DFT results

monoclinic La₄MnZn in C2/m / r2SCAN meta-GGA / principal EFG component V_zz at the Mn site: 1.68 ×10²¹ V/m² / quadrupole asymmetry parameter for manganese: 0.62 / absolute value of eQV_zz/h at the manganese nucleus: 13.4 MHz / highest ν_NQR(Mn): 3.77 MHz / principal EFG component V_zz at the Zn site: 1.83 ×10²¹ V/m² / quadrupole asymmetry parameter for zinc: 0.36
tetragonal Al₄Ga in I4/m / LDA (VWN) / calculated E_g: 0.00 eV
monoclinic Sr₂Ge₂Se₅ in P2₁/c, point defect V(Se), site 4e at 0.1 0.09 0.94 / r2SCAN+rVV10 with HSE06 band edges (remark: further charges may be stable) / emission linewidth at 300 K for hole capture by the -2 charge state: 0.34 eV
VMnFe6 in Pm-3 / r2SCAN meta-GGA / imaginary part of the dielectric constant due to interband transitions at 3 eV: 19 / imaginary part of the dielectric constant due to interband transitions at 5 eV: 8.0
trigonal In₂CoAu₃Sn₃ in P3m1 / HSE06 hybrid DFT (remark: not the ground state) / total magnetic moment per atom: 0.26 Bohr magnetons per atom
monoclinic CsCeCl₅ in C2/c / r2SCAN+rVV10 / principal EFG component V_zz at the Cs site: -2.19 ×10²¹ V/m² / quadrupole asymmetry parameter for cesium: 0.18 / absolute value of eQV_zz/h at the cesium nucleus: 0.181 MHz / highest ν_NQR(Cs): 0.039 MHz / principal EFG component V_zz at the Ce site: 19.0 ×10²¹ V/m² / quadrupole asymmetry parameter for cerium: 0.45
orthorhombic SbF₃ in Ama2 / HSE06 hybrid DFT / calculated smallest direct gap: 6.33 eV
tetragonal DyCuOSe in P4/nmm, -2.25% biaxial strain in the (100) plane / r2SCAN meta-GGA / largest single-site spin moment (m_max): 4.806 Bohr magnetons
triclinic C₁₂H₁₂AgN₃O₅ in P1̄ / r2SCAN+rVV10 shifted to the HSE06 gap / long-wavelength index of refraction: 1.79 / optical permittivity ε_opt: 3.22 / refractive index at 589 nm: 1.85 / optical anisotropy Δn in the long-wavelength limit: 0.264 / birefringence at 589 nm: 0.314 / V_d: 18
orthorhombic ScPt in Cmcm / r2SCAN meta-GGA / ρλ along the worst axis: 19.8 ×10⁻¹⁶ Ω m²
tetragonal BaMgAgGe₂ in I4̄m2 / r2SCAN+SOC (remark: doubtful: it includes the strain energy of another functional's geometry) / formation energy per atom: -0.48 eV/atom
P212121 KAs(001) on Pnma YF3(010) / r2SCAN+rVV10 / separation work: 0.267 J/m2 / d_min (film–substrate): 2.56 angstrom / interface dipole (ID): -0.739 eV
YScMg4Zn2 in P-4m2 / r2SCAN meta-GGA / absorption cross section per unit volume of a small sphere in water from 400 to 700 nm: 15 μm²/μm³ / absorption cross section per unit volume of a small sphere in water from 700 to 1350 nm: 5.4 μm²/μm³
tetragonal TaGa₃ in I4/mmm / PBEsol with spin–orbit coupling / superconducting transition temperature for μ* = 0.10: 0.00 K / superconducting transition temperature for μ* = 0.16: 0.00 K
Na2AlGaTe4 in I-42m / WC / directionally averaged hole effective mass (harmonic mean): 0.458 m_e / Voigt–Reuss–Hill shear modulus: 10.49 GPa / VRH-averaged elastic modulus E: 27.75 GPa / C11: 31.92 GPa / C12: 27.27 GPa
orthorhombic HfZrIn₂ in Cmmm / r2SCAN meta-GGA / average partial charge on hafnium by Bader partitioning: 0.79 e / average partial charge on zirconium by Bader partitioning: 0.88 e / average partial charge on indium by Bader partitioning: -0.83 e
tetragonal BaCdPt in P4/nmm / r2SCAN meta-GGA / atomic volume: 27.4 Å³ per atom
monoclinic Ag₂Au₃Zn₄ in C2/m / r2SCAN meta-GGA / Fermi-level DOS including spin-orbit effects: 0.25 per eV per atom
tetragonal Ir₂HfGa in I4/mmm / r2SCAN meta-GGA / ρλ along the worst axis: 74.4 ×10⁻¹⁶ Ω m²
ZrRhPdAu in Pmmm / DFT-LDA / near-Fermi-level density of states (DOS, window half-width ≈ 0.2 eV): 0.173 states/eV per atom / average band velocity magnitude at E_F: 3.913 10⁵ m/s
tetragonal SmRuGe in P4/nmm / r2SCAN meta-GGA / shear modulus: 49.5 GPa / modulus of elasticity in tension: 127 GPa / Poisson's coefficient ν: 0.28 / ρ: 8.71 g/cm³ / bulk modulus −V(∂P/∂V): 95.1 GPa / elastic anisotropy index Aᵁ: 0.96
Cu3In2GaSe6 in C2 / r2SCAN meta-GGA / incompressibility: 64 GPa
monoclinic LiAsSe₂ in Cc, point defect Li(As), in the growth that favours it most / r2SCAN with HSE06 band edges (remark: further charges may be stable) / E_form at the VBM (q = +2): 0.35 eV / E_form at the VBM (q = 0): 0.90 eV / E_form at the VBM (q = -2): 2.64 eV
triclinic C₇H₁₄N₂O₄ in P1̄ / r2SCAN+rVV10 shifted to the HSE06 gap / direct absorption onset at α = 1 μm⁻¹: 6.14 eV / calculated absorption edge offset above E_g: 0.16 eV / direct absorption onset at α = 10 μm⁻¹: 6.21 eV / α_dir(589 nm): 0.00 per μm / ideal PCE at 0.5 μm absorber thickness (direct transitions only): 0.0 %